Simulation summary

According to r2SCAN+rVV10, TlGdMnSe3 (space group Cmcm) has a unit cell volume of 655.0 Å³ and a number of formula units Z of 4. At the SevenNet-0 (machine-learned potential) level, PdAu3Sn6 (space group P3m1) shows a unit cell volume of 244.8 Å³ and a number of formula units Z of 1. At the r2SCANh level, CdZn4Te5 (space group I-4) shows a unit cell volume of 594.4 Å³ and a number of formula units Z of 2. According to HSE06, NaGe2N3 (space group Cmc2_1) has a unit cell volume of 291.6 Å³ and a number of formula units Z of 4. At the SOGGA level, germanium(IV) oxide (space group I4/m) shows a unit cell volume (Z = 8) of 274.2 Å³. At the PBE level, LiRaLaTe3 (space group Cmcm) shows a unit cell volume of 872.2 Å³ and a number of formula units Z of 4. At the AM05+SOC level, MoPtAl2 (space group P4/mmm) shows a unit cell volume of 57.56 Å³ and a number of formula units Z of 1. At the AM05 level, Sc2Zn3Ge (space group R-3m) shows a unit cell volume (hexagonal axes, Z = 3) of 294.9 Å³. According to r²SCAN, MnSnF6 (space group R-3) has a unit cell volume (hexagonal axes, 24 atoms) of 346.3 Å³ and a volume per atom of 14.43 Å³. According to SCAN+rVV10, InB4NP4 (space group R3m) (remark: doubtful: the cell isn't fully relaxed) has a unit cell volume (hexagonal axes) of 384.9 Å³, a number of atoms in the cell of 30 and a volume per atom of 12.83 Å³. At the r2SCAN+rVV10 level, K2MgP2 (space group P-42_1m) shows a unit cell volume (10 atoms) of 248.4 Å³. At the r2SCAN+U+rVV10 level, K3CoO3I (space group P6_3/m) shows a unit cell volume of 363.0 Å³ and a number of atoms in the cell of 16. According to PBE+U, KVOF3 (space group C2/m) has a unit cell volume of 764.2 Å³ and a number of atoms in the cell of 48. At the r²SCAN level, KBeAs (space group P-6m2) shows a unit cell volume (Z = 1) of 68.07 Å³. At the MACE-MPA-0 (machine-learned potential) level, CdSnCl6 (space group R-3) shows a unit cell volume (hexagonal axes) of 650.6 Å³ and a number of formula units Z of 3. According to r²SCAN, Zn4In3HgAl4 (space group I4mm) has a unit cell volume (24 atoms) of 452.3 Å³ and a volume per atom of 18.84 Å³. According to r2SCAN+rVV10, ordered HgSn0.5Ge0.5As2 (space group I-4) has a unit cell volume of 424.6 Å³ and a number of atoms in the cell of 16. According to MACE-MPA-0 (machine-learned potential), TiSn3O8 (space group R-3) has a unit cell volume (hexagonal axes, 36 atoms) of 398.0 Å³. At the r²SCAN level, NdMnSiH (space group P4/nmm) shows a unit cell volume of 129.8 Å³ and a number of atoms in the cell of 8. At the r²SCAN level, Pd3S (space group Cmcm) shows a unit cell volume of 252.4 Å³, a number of atoms in the cell of 16 and a volume per atom of 15.78 Å³. At the SevenNet-l3i5 (machine-learned potential) level, MoRu3 (space group P6_3/mmc) shows a unit cell volume of 115.0 Å³ and a number of formula units Z of 2. At the r²SCAN level, CsNbMoN4 (space group P6_3) shows a unit cell volume of 297.8 Å³ and a number of formula units Z of 2. At the PBEsol+U+SOC level, spinel dizinc stannate shows a unit cell volume of 646.2 Å³ and a number of atoms in the cell of 56. At the PET-OMat-S (machine-learned potential) level, scandium sesquiselenide (space group C2/m) shows a unit cell volume (20 atoms) of 488.5 Å³.